First-principles data

ordered GaTe<sub>0.5</sub>S<sub>0.5</sub> (space group R3m); r²SCAN+D3(BJ); calculated direct gap E<sub>g</sub>,dir 0.982 eV
Ta<sub>3</sub>Tl (space group P4/mmm); PET-OMAD-S (machine-learned potential); heat of formation 0.2 eV/atom
KLiPbF<sub>6</sub> (space group P-31c); DFT (r2SCAN); number of 3p electrons per potassium atom in filled states 6.0; DOS-weighted average of E − E<sub>VBM</sub> over occupied K 3p states -8.46 eV; number of 6s electrons per lead atom in filled states 0.8; DOS-weighted average of E − E<sub>VBM</sub> over occupied Pb 6s states -5.35 eV; number of 6p electrons per lead atom in filled states 0.7; DOS-weighted average of E − E<sub>VBM</sub> over occupied Pb 6p states -2.22 eV
Pd<sub>4</sub>Au<sub>3</sub>Zn (space group I4/mmm); DFT (r2SCAN); ⟨q<sub>Bader</sub>⟩(Pd) -0.04 e; ⟨q<sub>Bader</sub>⟩(Au) -0.16 e; ⟨q<sub>Bader</sub>⟩(Zn) 0.62 e
Hf<sub>4</sub>ZrN<sub>4</sub> (space group I4/m), (001) biaxial strain, ε = -1%; DFT (r2SCAN); strain perpendicular to the (001) plane 0.991 %
Yb<sub>2</sub>Pd<sub>3</sub>Ge<sub>5</sub> (space group Ibam); DFT (r2SCAN); worst-axis resistivity scaling figure of merit ρ<sub>0</sub> × λ 24.6 ×10⁻¹⁶ Ω m²
Ca2MnTa2O8 (space group C2/c), (100) surface, ending in half a plane of Mn over O; r²SCAN+U; out-of-plane displacement of outer manganese atoms (positive away from the slab centre) -0.60 Å
SiH (space group P-3m1); r²SCAN+rVV10; NN Si–H separation 1.49 Å
Sm<sub>2</sub>MnGa<sub>6</sub> (space group Fm-3m); DFT (r2SCAN); ⟨q<sub>Bader</sub>⟩(Sm) 1.44 e; ⟨q<sub>Bader</sub>⟩(Mn) 0.30 e; ⟨q<sub>Bader</sub>⟩(Ga) -0.53 e
CaMoO<sub>4</sub> (space group I4<sub>1</sub>/a), under 16 GPa pressure; HSE06+BSE; binding energy of the first direct exciton 1.353 eV; lowest bright exciton energy 3.844 eV; 589 nm refractive index with excitonic contributions included 2.136; vs measured: CaMoO4 (powellite, tetragonal, I41/a) at ambient pressure: refractive index 1.974 (at 589 nm)
Bi2Co2O5 (space group Iba2); r²SCAN+U+rVV10; magnetic moment 0.0 μB per atom
Ga<sub>2</sub>Te<sub>2</sub>Se (space group Cc), CB electrons; r²SCAN with spin–orbit coupling; thermopower at 300 K for a doping level of 1e+18 cm⁻³ -398 uV/K; thermopower at 300 K for a doping level of 1e+19 cm⁻³ -211 uV/K; thermopower at 300 K for a doping level of 1e+20 cm⁻³ -122 uV/K; thermopower at 300 K for a doping level of 1e+21 cm⁻³ -69 uV/K
Sr<sub>3</sub>P<sub>4</sub> (space group Fdd2), point defect Ge<sub>P</sub>, 16b lattice site, (x, y, z) = (0.08, 0.5, 1.0), growth limit where this defect forms most easily; r²SCAN+rVV10 with HSE06 band edges; energy of formation for net charge +1 with the electron chemical potential at the VBM 0.66 eV; energy of formation for net charge 0 with the electron chemical potential at the VBM 0.99 eV; energy of formation for net charge -1 with the electron chemical potential at the VBM 1.78 eV
Y4Ag3Zn (space group P4/mmm), -2% biaxial strain in the (001) plane; DFT (r2SCAN); strain perpendicular to the (001) plane 2.373 %
zinc-blende ZnSe (space group F-43m), gold interstitial migration, 1+ charge state; hybrid DFT (HSE06); E<sub>m</sub> (3D) 0.26 eV
Y<sub>3</sub>AgSn<sub>3</sub> (space group C2/m); DFT (r2SCAN); shear modulus of elasticity 38.5 GPa; modulus of elasticity 98.1 GPa; Poisson's ratio σ 0.27; ρ<sub>calc</sub> 6.68 g cm⁻³; bulk modulus B 72.1 GPa; A^U 0.31